crystal & space group & method & result \\
\hline
C$_{17}$H$_{17}$ClN$_2$O$_2$ & Pc & r²SCAN+rVV10 & average C Bader charge 0.16 e; average H Bader charge 0.09 e; average O Bader charge -0.98 e; average N Bader charge -0.99 e; average Cl Bader charge -0.27 e \\
Li1 Np4 O12 & P$\bar{1}$ & r²SCAN+U & average Li Bader charge 0.92 e; average Np Bader charge 2.86 e; average O Bader charge -1.03 e \\
Cl6 Hg1 Ru1 Tl1 & C2 & r²SCAN+rVV10 & average Tl Bader charge 0.80 e; average Hg Bader charge 0.90 e; average Ru Bader charge 1.24 e; average Cl Bader charge -0.49 e \\
Al3 Co1 Sc6 & P2$_1$/m & r²SCAN & average Sc Bader charge 1.24 e; average Co Bader charge -2.33 e; average Al Bader charge -1.69 e \\